Computed values

formula	space group	case	theory	result
K3Al2As3 (potassium aluminum arsenide)	P21/m	point defect Va_As, Wyckoff position 2e at (0.67, 0.25, 0.26)	r2SCAN+rVV10 with HSE06 band edges	zero-phonon transition energy for hole capture by the q = 0 defect 1.54 eV; lattice relaxation energy for hole capture by the 0 charge state 0.41 eV; average phonon energy ⟨ħω⟩ for hole trapping at a defect of charge 0 22 meV; Huang–Rhys factor S (lower bound, hole capture, q = 0) 18.5; classical NMP hole-capture barrier (initial charge state 0) 0.77 eV; PL peak position for radiative hole capture by the 0 charge state 1.12 eV
Pd5Pt2Cu	Immm	-	r²SCAN	product of resistivity and electron mean free path along the least favourable axis 6.05 ×10⁻¹⁶ Ω m²